DFT results

Q: What does r²SCAN+U give for AgCuFeCrO4 (R3m)?
A: The unit cell volume (hexagonal axes, Z = 3) is 281.0 Å³.

Task: estimate the DFT (r2SCAN) result for tetragonal HfZr4N4 (No. 87).
Answer: unit cell volume (Z = 2) 239.9 Å³ and volume per atom 13.33 Å³

Task: estimate the DFT (r2SCAN) result for rhombohedral Pb2SeTe (No. 160).
Answer: cell volume (hexagonal axes) 403.4 Å³, number of formula units Z 3 and volume per atom 33.62 Å³

Q: What does PET-OMat-S (machine-learned potential) give for TaWCo6 (P-6m2)?
A: The unit cell volume is 94.00 Å³ and the number of formula units Z is 1.

Q: What does r²SCAN+rVV10 give for tetragonal CsAg5Te3 (No. 136)?
A: The volume of the conventional unit cell (36 atoms) is 971.6 Å³.

Task: estimate the MACE-MPA-0 (machine-learned potential) result for rhombohedral Tl3AsSe3 (thallium arsenic selenide) (No. 160).
Answer: volume of the unit cell (hexagonal axes) 666.7 Å³ and number of formula units Z 3

Task: estimate the SCAN+rVV10 result for tetragonal BaIr2As2 (No. 139).
Answer: volume of the unit cell 208.2 Å³ and number of atoms in the cell 10

Q: What does DFT (PBEsol) give for orthorhombic NbVC (No. 62)?
A: The cell volume is 147.2 Å³, the number of atoms in the cell is 12 and the volume per atom is 12.27 Å³.

Q: What does BEEF-vdW give for orthorhombic NbPSe (No. 71)?
A: The unit cell volume (12 atoms) is 213.2 Å³ and the volume per atom is 17.77 Å³.

Task: estimate the r²SCAN+U result for triclinic Fe6V12O35 (No. 1).
Answer: unit cell volume 613.2 Å³ and number of atoms in the cell 53

Task: estimate the DFT (r2SCAN) result for trigonal LiNiSn2 (No. 164).
Answer: unit cell volume (4 atoms) 80.20 Å³

Task: estimate the DFT (r2SCAN) result for tetragonal Sc2AsSe (No. 123).
Answer: conventional cell volume (4 atoms) 81.56 Å³ and volume per atom 20.39 Å³

Q: What does rev-vdW-DF2 give for trigonal Ca2In2Se5 (No. 164)?
A: The unit cell volume (Z = 1) is 258.9 Å³ and the volume per atom is 28.77 Å³.

Q: What does DFT (PBEsol) give for Ca2ScSbO6 (I4/m)?
A: The conventional cell volume (20 atoms) is 245.5 Å³.

Task: estimate the r²SCAN+U result for trigonal Ag2FeScO4 (No. 164).
Answer: unit cell volume 105.2 Å³ and number of atoms in the cell 8

Q: What does DFT (r2SCAN) give for hexagonal LaNiGa (No. 187)?
A: The volume of the conventional unit cell is 64.03 Å³, the number of formula units Z is 1 and the volume per atom is 21.34 Å³.

Task: estimate the revTPSS result for orthorhombic CsNbB2O6 (No. 31).
Answer: unit-cell volume (20 atoms) 301.4 Å³

Task: estimate the r²SCAN+rVV10 result for tetragonal NaHgCl3 (sodium trichloromercurate) (No. 107).
Answer: conventional cell volume 260.7 Å³ and number of atoms in the cell 10

Q: What does PET-OMat-S (machine-learned potential) give for cubic NbCo (No. 221)?
A: The cell volume (Z = 1) is 29.58 Å³.

Q: What does r²SCAN+rVV10 give for trigonal Ra3Sb2S8 (No. 164)?
A: The unit cell volume is 386.0 Å³ and the number of formula units Z is 1.

Q: What does SevenNet-l3i5 (machine-learned potential) give for tetragonal Sr2HfPbO6 (No. 123)?
A: The cell volume V (Z = 1) is 149.2 Å³ and the volume per atom is 14.92 Å³.

Task: estimate the DFT (PBE) result for hexagonal WN (tungsten mononitride) (No. 194).
Answer: unit cell volume (Z = 2) 40.37 Å³ and volume per atom 10.09 Å³

Task: estimate the DFT (r2SCAN) result for cubic FeNi24Ga4Ge3 (No. 221).
Answer: volume of the unit cell (32 atoms) 353.0 Å³ and volume per atom 11.03 Å³

Task: estimate the DFT-LDA result for cubic Ca2AgSb (No. 225).
Answer: unit-cell volume (Z = 4) 389.2 Å³

Task: estimate the r²SCAN0 result for CsCl-type rubidium chloride.
Answer: cell volume V (Z = 1) 60.26 Å³ and volume per atom 30.13 Å³

Q: What does PBE+D3 give for monoclinic Lu2GaAlO6 (No. 12)?
A: The volume of the unit cell (20 atoms) is 223.4 Å³.

Task: estimate the rMS-RPBEl result for tetragonal AgSc4Zr (No. 123).
Answer: cell volume V (6 atoms) 141.7 Å³

Q: What does hybrid DFT (HSE06) give for monoclinic Ba2Ca2SiGeS8 (No. 6)?
A: The volume of the unit cell is 355.8 Å³, the number of formula units Z is 1 and the volume per atom is 25.42 Å³.

Q: What does r²SCANh give for orthorhombic BiScS3 (No. 62)?
A: The unit-cell volume (Z = 4) is 449.4 Å³.

Task: estimate the PET-OMAD-S (machine-learned potential) result for trigonal PbSn2Se2Te (No. 156).
Answer: unit cell volume 171.2 Å³ and number of formula units Z 1

Q: What does r²SCAN+rVV10 give for GeTeS4 (P63/mmc)?
A: The conventional cell volume is 262.0 Å³ and the number of formula units Z is 2.

Q: What does DFT-LDA give for Ge3Sn (P-6m2)?
A: The volume of the unit cell is 79.90 Å³ and the number of formula units Z is 1.